* trigonal Y₃IrAl₃SnGe (P3), Cᵢ×, 27-atom host supercell: PBEsol density of electronic states g(E) within roughly 0.4 eV on either side of the Fermi level 0.357 states/eV per atom
* cubic Na₁₆Ba₆N (Im-3m): r2SCAN+D4 density of electronic states g(E) within roughly 0.4 eV on either side of the Fermi level 0.741 states/eV per atom
* Nb5WC3N3 (P3m1), neutral C vacancy (site 1 of 3), 48-atom cell: r2SCAN+SOC density of electronic states g(E) within roughly 0.4 eV on either side of the Fermi level 0.327 states/eV per atom
* tetragonal Ni₅SnGe (P4/mmm), Si_Ge, site fraction 1/4: N12 (remark: doubtful: the average over energy may be far from the value at the Fermi level itself, and can even change the other way) density of electronic states g(E) within roughly 0.4 eV on either side of the Fermi level 0.410 states/eV per atom
* tetragonal RuPt₁₄Pd (P4/mmm): SOGGA density of electronic states g(E) within roughly 0.4 eV on either side of the Fermi level 1.499 states/eV per atom
* rhombohedral Y₈GaSb₃Te₄ (R-3m), Bᵢ×, 32-atom host supercell: SOGGA density of electronic states g(E) within roughly 0.4 eV on either side of the Fermi level 0.348 states/eV per atom
* monoclinic HfZr₃Sb₂P₂ (Cm): BEEF-vdW density of electronic states g(E) within roughly 0.4 eV on either side of the Fermi level 0.317 states/eV per atom
* tetragonal Nb₂CuSn (P4/mmm): HISS density of electronic states g(E) within roughly 0.4 eV on either side of the Fermi level 0.299 states/eV per atom
* Y2Pt9Sb (P4/mmm): HSE06 density of electronic states g(E) within roughly 0.4 eV on either side of the Fermi level 0.363 states/eV per atom
* cubic Sc₄Fe₃Ru (Im-3m): WC density of electronic states g(E) within roughly 0.4 eV on either side of the Fermi level 1.315 states/eV per atom, degree of spin polarisation around E_F -58.83 %, largest atomic spin magnetic moment 1.056 μB
* orthorhombic AlIn₂Sb₃ (Imm2), under uniaxial strain of +2% in the [100] direction: r²SCAN density of electronic states g(E) within roughly 0.4 eV on either side of the Fermi level 0.324 states/eV per atom, strain-induced change in total energy 4.225 meV/atom, uniaxial normal stress (compression negative) 2.494 GPa
* monoclinic Mo₃ZrS₇Te (Pm), keeping the Mo₃VS₇Te lattice: rev-vdW-DF2 density of electronic states g(E) within roughly 0.4 eV on either side of the Fermi level 0.409 states/eV per atom